Simulation summary

Na2Sb4O7 (C2/c), Cl(O) center, 8f position, fractional coordinates 0.21, 0.32, 0.04, synthesis conditions most favouring the defect / r²SCAN with HSE06 band edges (remark: further charges may be stable) / formation energy ΔE_f with the Fermi level at the center of the bandgap: 1.10 eV